Simulation summary

crystal & space group & theory & result \\
\hline
MnP-type ruthenium monoarsenide & - & DFT (r2SCAN) & magnitude of the As quadrupole coupling constant 82.6 MHz; highest nuclear quadrupole resonance frequency of arsenic 42.1 MHz \\
AsBr2Cd3I & No. 6 & r²SCAN+rVV10 & magnitude of the I quadrupole coupling constant 697 MHz; highest nuclear quadrupole resonance frequency of iodine 208 MHz \\
In$_{9}$Co$_{2}$La & P6/mmm, #191 & DFT (r2SCAN) & magnitude of the Co quadrupole coupling constant 10.0 MHz; highest nuclear quadrupole resonance frequency of cobalt 2.14 MHz \\
Mg3Ir3Ga2B & P-62m & DFT (r2SCAN) & magnitude of the Ga quadrupole coupling constant 56.1 MHz; highest nuclear quadrupole resonance frequency of gallium 28.0 MHz; boron electric field gradient (V$_{zz}$) -0.50 ×10²¹ V/m²; asymmetry parameter η of the B EFG tensor 0.00; magnitude of the B quadrupole coupling constant 0.491 MHz; highest nuclear quadrupole resonance frequency of boron 0.246 MHz \\
Cu$_{3}$GeO$_{4}$ & I$\bar{4}$2m, #121 & r²SCAN+U & magnitude of the O quadrupole coupling constant 4.14 MHz; highest nuclear quadrupole resonance frequency of oxygen 1.16 MHz \\
AlPd$_{2}$Ba$_{2}$ & Fdd2, #43 & DFT (r2SCAN) & magnitude of the Pd quadrupole coupling constant 157 MHz; highest nuclear quadrupole resonance frequency of palladium 43.2 MHz; aluminum electric field gradient (V$_{zz}$) -1.60 ×10²¹ V/m²; asymmetry parameter η of the Al EFG tensor 0.84; magnitude of the Al quadrupole coupling constant 5.68 MHz; highest nuclear quadrupole resonance frequency of aluminum 1.54 MHz \\
Sn$_{2}$PtRuNb$_{2}$ & I$\bar{4}$2d, #122 & DFT (r2SCAN) & magnitude of the Ru quadrupole coupling constant 12.2 MHz; highest nuclear quadrupole resonance frequency of ruthenium 3.67 MHz; tin electric field gradient (V$_{zz}$) -5.07 ×10²¹ V/m²; asymmetry parameter η of the Sn EFG tensor 0.80 \\
TiLaSi$_{2}$O$_{7}$ & C2, #5 & r²SCAN+U & magnitude of the Ti quadrupole coupling constant 20.9 MHz; highest nuclear quadrupole resonance frequency of titanium 4.46 MHz; silicon electric field gradient (V$_{zz}$) -2.82 ×10²¹ V/m²; asymmetry parameter η of the Si EFG tensor 0.99 \\
BaSrRhZn & R3m & r²SCAN+rVV10 & magnitude of the Zn quadrupole coupling constant 23.6 MHz; highest nuclear quadrupole resonance frequency of zinc 7.08 MHz \\
LaPdPtZn2 & Imm2 & DFT (r2SCAN) & magnitude of the Pd quadrupole coupling constant 46.6 MHz; highest nuclear quadrupole resonance frequency of palladium 13.3 MHz \\
Bi$_{2}$Ba$_{6}$SbAt$_{3}$ & C2/m, #12 & r²SCAN+rVV10 & magnitude of the Sb quadrupole coupling constant 62.7 MHz; highest nuclear quadrupole resonance frequency of antimony 18.8 MHz \\
ordered Ba$_{0.5}$Ca$_{0.5}$AgBi & P$\bar{3}$m1, #164 & r²SCAN+rVV10 & magnitude of the Bi quadrupole coupling constant 240 MHz; highest nuclear quadrupole resonance frequency of bismuth 39.9 MHz \\
NiCu & P63/mmc & DFT (r2SCAN) & magnitude of the Cu quadrupole coupling constant 3.28 MHz; highest nuclear quadrupole resonance frequency of copper 1.64 MHz \\
Cu2AuZnAl & P21/m & DFT (r2SCAN) & magnitude of the Al quadrupole coupling constant 5.63 MHz; highest nuclear quadrupole resonance frequency of aluminum 1.60 MHz \\
CuIr$_{3}$Mg$_{4}$ & I4/mmm, #139 & DFT (r2SCAN) & magnitude of the Cu quadrupole coupling constant 3.57 MHz; highest nuclear quadrupole resonance frequency of copper 1.79 MHz \\
AlBaBrCl$_{4}$ & C2/m, #12 & r²SCAN+rVV10 & magnitude of the Al quadrupole coupling constant 4.36 MHz; highest nuclear quadrupole resonance frequency of aluminum 1.21 MHz; bromine electric field gradient (V$_{zz}$) 3.84 ×10²¹ V/m²; asymmetry parameter η of the Br EFG tensor 0.08; magnitude of the Br quadrupole coupling constant 28.7 MHz; highest nuclear quadrupole resonance frequency of bromine 14.4 MHz \\